Simulation summary

When Nb$_3$MnTe$_6$ (P6$_3$22) is calculated with r2SCAN+rVV10, the total magnetic moment per atom is 0.00 Bohr magnetons per atom.
When ZrAuTlSe$_3$ (P2$_1$/m) is calculated with r2SCAN+rVV10, the E$_{hull}$ is 34 meV/atom, the cohesion energy is 4.29 eV atom⁻¹, the density is 8.10 g cm⁻³ and the formation energy per atom including spin-orbit coupling is -0.883 eV atom⁻¹.
When tetragonal WSi$_2$(101) on top of monoclinic BiS$_2$(10$\bar{1}$) is calculated with r2SCAN+rVV10 with HSE06 band edges (remark: this method failed a lab check: a barrier's change between two metals on one substrate), the p-type Schottky barrier is 0.72 eV.
We ran r2SCAN+rVV10 and r2SCAN on MgCaSrAsP (Cmc2$_1$) (remark: signs depend on the cell's orientation) and found that its piezoelectric stress constant (e$_{15}$) is 0.03 C/m2, its piezoelectric stress constant (e$_{24}$) is 0.23 C/m2, its piezoelectric stress constant (e$_{31}$) is -0.14 C/m2, its piezoelectric stress constant (e$_{32}$) is 0.53 C/m2 and its piezoelectric stress constant (e$_{33}$) is -0.62 C/m2.
We ran r2SCAN+rVV10 on W$_{11}$Na$_4$Si$_{18}$ (P4/nmm) and found that its volume per atom is 16.1 Å³ per atom.
When HoCr2Si2 (I4/mmm, no. 139) is calculated with r²SCAN (remark: without LO-TO splitting), the highest optical phonon frequency at Γ is 413 cm-1.
We ran MACE-MPA-0 (machine-learned potential) on InNi$_2$Ta (Fm$\bar{3}$m) and found that its polycrystalline longitudinal elastic wave velocity v$_l$ is 4.630 km/s, its S-wave velocity of the polycrystalline material is 2.205 km/s and its Debye temperature from elastic wave velocities is 301.0 K.
When Al$_4$ZnAu (I4$_1$/amd) (on the lattice of NiZnAl4) is calculated with r²SCAN, the bulk resistivity at room temperature is 6.2 μΩ·cm.
We ran r²SCAN on Sn$_4$PtPd$_3$La$_2$ (P$\bar{4}$m2) and found that its number of electrons in occupied 5d states per Pt atom is 9.1, its barycentre of the filled part of the Pt 5d band referenced to the Fermi energy is -3.33 eV, its number of electrons in occupied 5s states per Sn atom is 1.4, its barycentre of the filled part of the Sn 5s band referenced to the Fermi energy is -7.74 eV, its number of electrons in occupied 5p states per Sn atom is 2.7 and its barycentre of the filled part of the Sn 5p band referenced to the Fermi energy is -2.99 eV.
Experimentally, OsS2 (Pa-3) has a density of 9.47 g/cm³ (cubic) and a cohesive energy of 5.11 eV per atom (heats of formation). We ran r²SCAN on pyrite-type OsS2 (Pa-3) and found that its density is 9.42 g cm⁻³ and its cohesion energy is 5.17 eV atom⁻¹.
We ran vdW-DF-cx on CuAgCs$_2$Br$_6$ (I4/mmm) and found that its volume per atom is 29.9 Å³ per atom.
When cubic perovskite MnRbCl$_3$ is calculated with MACE-MPA-0 (machine-learned potential), the Hill shear modulus is 19.01 GPa, the isotropic Young's modulus in the Voigt–Reuss–Hill (VRH) scheme is 49.24 GPa, the Poisson's ratio from the Hill-averaged bulk and shear moduli is 0.295, the polycrystalline longitudinal elastic wave velocity v$_l$ is 4.582 km/s, the S-wave velocity of the polycrystalline material is 2.471 km/s and the Debye temperature from elastic wave velocities is 276.1 K.
When MgTm$_2$Se$_4$ spinel is calculated with r²SCAN, the hole polaron coupling constant α is 1.9 and the Fröhlich α for electrons is 1.3.
We ran r2SCAN with HSE06 band edges on Mg on Cu's site in delafossite LaCuO2 (R-3m) and found that its number of unpaired spins in charge state +1 is 0.00, its number of unpaired spins in charge state 0 is 1, its number of unpaired spins in charge state -1 is 0.00 and its number of unpaired spins in charge state -3 is 0.00.
We ran r²SCAN on OsPS (P2$_1$/c) (at 600 K) and found that its lattice thermal conductivity κ$_L$ is 19 W/m·K, its monoisotopic lattice thermal conductivity is 19 W/m·K, its lattice thermal conductivity at a grain size of 100 nm is 11 W/m·K, its thermal diffusivity of the lattice is 7.3 mm²/s, its volumetric heat capacity at constant volume is 2.59 MJ/(m³ K) and its anharmonic phonon linewidth as a percentage of phonon frequency (weighted by heat capacity) is 0.67.
When B2 CoSi is calculated with r²SCAN, the Co–Si nearest-neighbor distance is 2.39 angstrom.
When MnPtCuAl (F-43m) (spins up-up-down-down) is calculated with DFT-LDA (remark: doubtful), the ΔE vs. the calculation with initially parallel spins is 78.01 meV per Mn atom.
When Zn$_6$NbTi (P4/mmm) is calculated with r²SCAN, the total magnetic moment per atom is 0.00 Bohr magnetons per atom.
We ran HSE on Be$_3$Si$_3$B$_2$As$_8$ (P$\bar{4}$) and found that its theoretical band gap E$_g$ is 1.48 eV.
When the (100) surface plane of Ti$_6$C$_2$N (P4$_2$/mnm) (7.4 Å film) is calculated with HISS, the DOS near E$_F$ (about ±0.2 eV) is 0.436 states/eV per atom.
We ran r²SCAN on ZnSiF6 (R-3) and found that its elastic constant C$_{15}$ is -11.8 GPa.
When Mo$_2$Sr$_3$Ba$_3$N$_8$ (P2$_1$2$_1$2$_1$) is calculated with r2SCAN + spin-orbit coupling, the energy separation of the spin-split valence bands is 4 meV and the spin splitting of the conduction band is 3 meV.
We ran r²SCAN on Sc6RuIr5 (Cmmm) and found that its elastic constant C$_{44}$ is 86.5 GPa, its elastic constant C$_{55}$ is 86.6 GPa and its elastic constant C$_{66}$ is 88.3 GPa.
When Al$_6$InZn$_{12}$ (R$\bar{3}$m) is calculated with r²SCAN, the ratio of absorption cross-section to particle volume for a small sphere suspended in water at wavelengths of 400 to 700 nm is 4.8 μm²/μm³ and the ratio of absorption cross-section to particle volume for a small sphere suspended in water at wavelengths of 700 to 1350 nm is 1.4 μm²/μm³.